- SrCaPtGa (Amm2): r²SCAN shear modulus 18.2 GPa, Young's modulus 47.2 GPa, Poisson ratio 0.30, density 6.02 g/cm³, hydrostatic bulk modulus 38.4 GPa, universal anisotropy index 0.43
- La5Co2B6 (R-3m): r²SCAN shear modulus 57.2 GPa, Young's modulus 136 GPa, Poisson ratio 0.19, density 6.58 g/cm³, hydrostatic bulk modulus 68.4 GPa, universal anisotropy index 1.2
- rhombohedral Sc₄Zr₃O₁₂ (R3): r²SCAN shear modulus 82 GPa, Young's modulus 215 GPa
- orthorhombic YNiO₃ perovskite: r²SCAN shear modulus 89 GPa, Young's modulus 233 GPa